First-principles data

Sc₅Pd₄Si₆ in Immm by r2SCAN meta-GGA → electronic DOS at the Fermi energy 0.30 per eV per atom
La3YBi4 in Cmmm by r2SCAN+rVV10 → electronic DOS at the Fermi energy 0.094 per eV per atom
NdMn₂Ge₂ in I4/mmm by r2SCAN meta-GGA → electronic DOS at the Fermi energy 0.45 per eV per atom
K₂LuIrO₆ in Fm3̄m by r2SCAN meta-GGA → electronic DOS at the Fermi energy 0.47 per eV per atom
VIr₂Zn₂ in Cmmm by r2SCAN meta-GGA → electronic DOS at the Fermi energy 0.51 per eV per atom
Sc₄C₂BiSb in P6̄m2 by r2SCAN meta-GGA → electronic DOS at the Fermi energy 0.27 per eV per atom
Pu3Zn22 in I41/amd by r2SCAN meta-GGA → electronic DOS at the Fermi energy 0.45 per eV per atom
Mg₂NiIr₃Sn₄ in P4̄m2 by r2SCAN meta-GGA → electronic DOS at the Fermi energy 0.40 per eV per atom
FePd₃Au in C2/c by r2SCAN meta-GGA → electronic DOS at the Fermi energy 0.58 per eV per atom
ThCo₉Si₂ in I4₁/amd by r2SCAN meta-GGA → electronic DOS at the Fermi energy 0.68 per eV per atom
CsCu₂MoBr₈ in C2/m by r2SCAN+U+rVV10 → electronic DOS at the Fermi energy 0.25 per eV per atom
Sc₃MgO in Cm by r2SCAN meta-GGA → electronic DOS at the Fermi energy 0.76 per eV per atom
RhPt₃Al₄ in R3 by r2SCAN meta-GGA → electronic DOS at the Fermi energy 0.46 per eV per atom
CaMg₆Ag₄ in P6̄m2 by r2SCAN meta-GGA → electronic DOS at the Fermi energy 0.43 per eV per atom
YZrBi in P4/nmm by r2SCAN+rVV10 → electronic DOS at the Fermi energy 0.76 per eV per atom
Sr₄RhAg₃ in Pmm2 by r2SCAN meta-GGA → electronic DOS at the Fermi energy 0.54 per eV per atom